{"formula": "Na2Sn2Ge2O7", "sg": "P-3", "xc": "r2SCAN", "mean electron mass [m_e]": 0.53}
{"formula": "intermetallic Fe3Ni4Al", "sg": "I4/mmm", "xc": "r2SCAN", "log moment slope with log volume": 0.58, "hydrostatic bulk modulus [GPa]": 183}
{"formula": "lithium palladium aluminum fluoride (LiPdAlF6)", "sg": "P-31c", "xc": "r2SCAN", "field gradient Vzz (Li) [×10²¹ V/m²]": -0.015, "field gradient's asymmetry (Li)": 0.00, "quadrupole coupling size (Li) [MHz]": 0.015, "highest NQR line (Li) [MHz]": 0.007, "field gradient Vzz (Al) [×10²¹ V/m²]": 0.20, "field gradient's asymmetry (Al)": 0.00}
{"formula": "cotunnite-type PbBr2", "sg": "Pnma", "case": "holes", "xc": "HSE06 + SOC", "Seebeck coefficient at 600 K (doping 1e+18 per cm³) [μV/K]": 820, "Seebeck coefficient at 600 K (doping 1e+19 per cm³) [μV/K]": 622, "Seebeck coefficient at 600 K (doping 1e+20 per cm³) [μV/K]": 423, "Seebeck coefficient at 600 K (doping 1e+21 per cm³) [μV/K]": 224}
{"formula": "HfSbS4", "case": "F_S center (next to 2 Hf and 1 Sb) in a sheet, 1 in 24", "xc": "r2SCAN+SOC", "density of states within about 0.4 eV of the Fermi level [states/eV per atom]": 0.226}
{"formula": "gallium aluminum bismuth antimonide (Ga2Al2BiSb3)", "sg": "C2", "xc": "PBEsol", "bulk modulus [GPa]": 50}
{"formula": "high-temperature clinoenstatite (MgSiO3)", "sg": "C2/c", "case": "F_O center, site 8f at 0.12 0.25 0.16, in the growth that favours it most", "xc": "r2SCAN with HSE06 band edges", "formation energy with Fermi level in mid gap [eV]": 0.49}
{"formula": "C9H11BrN2O3", "sg": "P-1", "xc": "r2SCAN+rVV10", "elastic constant (C44) [GPa]": 2.4, "elastic constant (C55) [GPa]": 6.4, "elastic constant (C66) [GPa]": 8.5, "elastic constant (C14) [GPa]": 2.1, "elastic constant (C15) [GPa]": 0.1, "elastic constant (C16) [GPa]": -0.1}